At the r2SCAN meta-GGA level, NiRhP₆ (C2/m, No. 12) shows an average QTAIM charge of Ni of 0.23 e, an average QTAIM charge of Rh of 0.00 e and an average QTAIM charge of P of -0.04 e. At the r2SCAN meta-GGA level, Li₄SrN₂ (I4₁/amd, No. 141) shows an average QTAIM charge of Li of 0.84 e, an average QTAIM charge of Sr of 1.36 e and an average QTAIM charge of N of -2.37 e. According to r²SCAN+U, CoCr₂TiO₆ (R3, No. 146) has an average QTAIM charge of Co of 1.41 e, an average QTAIM charge of Cr of 1.88 e, an average QTAIM charge of Ti of 2.35 e and an average QTAIM charge of O of -1.25 e. According to r²SCAN+U, LiNiAcF6 (P312) has an average QTAIM charge of Li of 0.92 e, an average QTAIM charge of Ni of 1.49 e, an average QTAIM charge of Ac of 2.51 e and an average QTAIM charge of F of -0.82 e. At the r2SCAN meta-GGA level, ScMgFe4 (F-43m) shows an average QTAIM charge of Sc of 1.45 e, an average QTAIM charge of Mg of 1.53 e and an average QTAIM charge of Fe of -0.75 e. According to r2SCAN meta-GGA, V₄Ru₄Rh₅ (I4/m, No. 87) has an average QTAIM charge of V of 1.17 e, an average QTAIM charge of Ru of -0.41 e and an average QTAIM charge of Rh of -0.61 e. At the r2SCAN meta-GGA level, V₄Fe (C2/m, No. 12) shows an average QTAIM charge of V of 0.24 e and an average QTAIM charge of Fe of -0.96 e. At the r²SCAN+rVV10 level, C₁₆H₁₄N₂O₆S₂ (P2₁/c, No. 14) shows an average QTAIM charge of C of 0.14 e, an average QTAIM charge of H of 0.16 e, an average QTAIM charge of O of -1.32 e, an average QTAIM charge of N of -1.42 e and an average QTAIM charge of S of 3.15 e. At the r2SCAN meta-GGA level, Ba₃Sr₂In₄ (P-3m1, No. 164) shows an average QTAIM charge of Ba of 1.00 e, an average QTAIM charge of Sr of 1.24 e and an average QTAIM charge of In of -1.37 e. According to r²SCAN+rVV10, Ac2SiCl2 (P-3m1) has an average QTAIM charge of Ac of 1.90 e, an average QTAIM charge of Si of -2.12 e and an average QTAIM charge of Cl of -0.84 e. At the r2SCAN meta-GGA level, NiAs-type CoS (P6₃/mmc, No. 194) shows an average QTAIM charge of Co of 0.75 e and an average QTAIM charge of S of -0.75 e. According to r2SCAN meta-GGA, Sc₃NiGe₃ (C2/m, No. 12) has an average QTAIM charge of Sc of 1.51 e, an average QTAIM charge of Ni of -0.65 e and an average QTAIM charge of Ge of -1.29 e. At the r²SCAN+U level, Na₂Np₂O₇ (C2/m, No. 12) shows an average QTAIM charge of Na of 0.91 e, an average QTAIM charge of Np of 2.85 e and an average QTAIM charge of O of -1.07 e. At the r²SCAN+rVV10 level, C₂H₅N₄O₃PZn (P2₁/c, No. 14) shows an average QTAIM charge of Zn of 1.40 e, an average QTAIM charge of C of 1.82 e, an average QTAIM charge of P of 3.67 e, an average QTAIM charge of O of -1.52 e, an average QTAIM charge of N of -1.38 e and an average QTAIM charge of H of 0.28 e. According to r²SCAN+rVV10, RbAlTe₂ (I4/mcm, No. 140) has an average QTAIM charge of Rb of 0.78 e, an average QTAIM charge of Al of 1.99 e and an average QTAIM charge of Te of -1.38 e. According to r2SCAN meta-GGA, FrCuO₂ (Cmcm, No. 63) has an average QTAIM charge of Fr of 0.88 e, an average QTAIM charge of Cu of 1.21 e and an average QTAIM charge of O of -1.04 e. At the r2SCAN meta-GGA level, Ba₃Au₄Zn₇ (C2/m, No. 12) shows an average QTAIM charge of Ba of 1.27 e, an average QTAIM charge of Au of -1.05 e and an average QTAIM charge of Zn of 0.05 e. According to r2SCAN meta-GGA, W₂Fe₅AlB₂ (P4/mbm, No. 127) has an average QTAIM charge of W of 0.76 e, an average QTAIM charge of Fe of -0.46 e, an average QTAIM charge of Al of 2.00 e and an average QTAIM charge of B of -0.61 e. According to r2SCAN meta-GGA, La₂Pt₄ZnGe₃ (P-4m2, No. 115) has an average QTAIM charge of La of 1.67 e, an average QTAIM charge of Pt of -1.12 e, an average QTAIM charge of Zn of 0.38 e and an average QTAIM charge of Ge of 0.25 e. According to r2SCAN meta-GGA, Sc8AuGa2 (C2/m) has an average QTAIM charge of Sc of 1.07 e, an average QTAIM charge of Au of -3.03 e and an average QTAIM charge of Ga of -2.77 e. According to r2SCAN meta-GGA, Zn3(OH)2F4 (Pnnm) has an average QTAIM charge of Zn of 1.47 e, an average QTAIM charge of O of -1.25 e, an average QTAIM charge of H of 0.62 e and an average QTAIM charge of F of -0.79 e. At the r²SCAN+rVV10 level, C₃₀H₂₄N₄ (P-1, No. 2) shows an average QTAIM charge of C of 0.10 e, an average QTAIM charge of H of 0.09 e and an average QTAIM charge of N of -1.31 e. According to r2SCAN meta-GGA, Pt4Cu15Au (P4/mmm) has an average QTAIM charge of Pt of -0.69 e, an average QTAIM charge of Cu of 0.22 e and an average QTAIM charge of Au of -0.57 e. According to r2SCAN meta-GGA, La3Al2O7 (I4/mmm) has an average QTAIM charge of La of 1.94 e, an average QTAIM charge of Al of 2.59 e and an average QTAIM charge of O of -1.57 e.